Calculations on Ca2MgGe2 (space group P4/mbm, tetragonal) with r²SCAN yield a mean interband ε″ (800–2500 nm) of 16.

With r²SCAN, we obtain for Y3PtGa3Si2 (space group P-62m, hexagonal) a mean interband ε″ (800–2500 nm) of 18.